DFT results

Crystal & Symmetry & System & Theory & Density-of-states mass of the holes by G0W0 [mₑ] \\
\hline
ThRuP$_8$ & P$\bar{3}$1c & start: r²SCAN, carriers: holes & G₀W₀@r²SCAN, with spin-orbit coupling where it matters, at 300 K & 3.12 \\